First-principles data

r²SCAN+rVV10 run on Cl1 Rh1 S1 (#10) finished: calculated density = 5.09 g cm⁻³, cohesive energy of the solid = 3.95 eV/atom
GGA-PBEsol run on H1 Pb1 Ti3 (#221) finished: calculated density = 8.09 g cm⁻³, total DOS at the Fermi energy = 1.28 per eV per atom
r²SCAN+U run on F6 Fe2 Li1 (#1) finished: calculated density = 3.64 g cm⁻³, energy above the lowest-energy combination of other phases = 26 meV per atom
r²SCAN run on Ga1 Li1 O6 Zn4 (#21) finished: calculated density = 5.26 g cm⁻³, energy above the lowest-energy combination of other phases = 13 meV per atom, cohesive energy of the solid = 4.10 eV/atom
r²SCAN run on Al6 Fe3 Nb1 (#99) finished: calculated density = 5.26 g cm⁻³, cohesive energy of the solid = 4.42 eV/atom, total DOS at the Fermi energy = 0.061 per eV per atom
r²SCAN run on In1 Pt1 (#191) finished: calculated density = 12.54 g cm⁻³, cohesive energy of the solid = 4.65 eV/atom, total DOS at the Fermi energy = 0.24 per eV per atom
r²SCAN+D4 run on As8 S16 (#75) finished: calculated density = 2.14 g cm⁻³
r²SCAN+rVV10 run on As2 Li3 P1 Y2 (#160) finished: calculated density = 4.24 g cm⁻³, energy above the lowest-energy combination of other phases = 16 meV per atom, cohesive energy of the solid = 4.23 eV/atom